Simulation summary

* AgCuF5 (P-1): r2SCAN+U net magnetization 0.00 μB/atom
* Mg2CrBi (P4mm): r2SCAN+rVV10 net magnetization 0.01 μB/atom
* Ti2Pd2InAl (P-6m2): r²SCAN net magnetization 0.00 μB/atom
* Ta2MnPd9 (I4/mmm), +2.4% [100] uniaxial strain: HSE (remark: not the ground state) net magnetization 0.43 μB/atom